Computed values

Formula, Space group, System, Method, Remark, Result
Mg4GeS5, I4, -, GGA-PBEsol, -, bulk modulus B0 76 GPa
SrCaSb2As2, Pm, -, r2SCAN+rVV10, -, bandwidth of hyperbolic dispersion 0.14 eV; average interband dielectric loss factor ε″ over the 800–2500 nm band 33
silicon aluminum yttrium oxynitride glass (Si0.54Al0.24Y0.22O1.332N0.292), -, -, r2SCAN+rVV10, a learned potential made the glass, isochoric specific heat capacity from harmonic phonons at 500 K 0.801 J g⁻¹ K⁻¹; isochoric specific heat capacity from harmonic phonons at 600 K 0.847 J g⁻¹ K⁻¹
Ti4P3, I-43d, "(110) surface plane, outermost layer a half layer of Ti, subsurface TiP", r²SCAN, -, mean of the two principal surface stresses (tension positive) 1.5 N/m
CaSnSe3, R-3, -, r2SCAN+rVV10, -, specific heat at constant volume at 298 K 0.302 J g⁻¹ K⁻¹
La2GeBrCl, P3m1, -, r2SCAN+rVV10, -, in-plane (ab) hole effective mass 1.4 m_0; hole effective mass along c 21 m_0
Ba2HgNpS6, P21/c, -, r2SCAN+rVV10, -, electric field gradient Vzz at Ba -4.94 ×10²¹ V/m²; ηQ(Ba) 0.52; abs(CQ) for Ba 28.2 MHz; highest-frequency Ba NQR line 14.7 MHz
BaErCuS3, Cmcm, -, r2SCAN + SOC, -, intrinsic conductivity normalised by the relaxation time τ at 900 K 0.0012 ×10¹⁸ per Ω m s
HfO2 covered by Ir3Sc, -, -, r2SCAN with HSE06 band edges, a learned potential made the glass; doubtful, p-type SBH 3.73 eV
Sr3LaMn4O12, P-42m, -, r2SCAN+U, -, mean Bader effective charge QB of Sr 1.62 e; mean Bader effective charge QB of La 2.17 e; mean Bader effective charge QB of Mn 1.96 e; mean Bader effective charge QB of O -1.24 e
Ba2ScO3F, I4mm, holes, r2SCAN + SOC, -, thermoelectric power at room temperature and a carrier density of 1e+18 cm⁻³ 646 μV/K; thermoelectric power at room temperature and a carrier density of 1e+19 cm⁻³ 448 μV/K; thermoelectric power at room temperature and a carrier density of 1e+20 cm⁻³ 251 μV/K; thermoelectric power at room temperature and a carrier density of 1e+21 cm⁻³ 81 μV/K
Mg2AgGa3, Fmmm, -, r²SCAN, -, interband contribution to ε2 at 3 eV 12; interband contribution to ε2 at 5 eV 2.9
RbGaBr2Cl, P-1, -, DD-RSH-CAM, -, calculated E_gap 6.3 eV
Fe3RhCo2, P4/mmm, -, GGA-PBEsol, -, lowest ω_opt(Γ) (< 0 if imaginary) 128.0 cm-1
Y12Co5In, Immm, -, r²SCAN, -, mean Bader effective charge QB of Co -2.05 e; mean Bader effective charge QB of In -2.47 e
Tl3Fe2Se4, C2/m, -, r2SCAN+rVV10, -, formation energy relative to the convex hull 9 meV/atom; cohesive energy 3.51 eV atom⁻¹; ρ_calc 7.14 g cm⁻³; heat of formation with spin-orbit effects included -0.389 eV atom⁻¹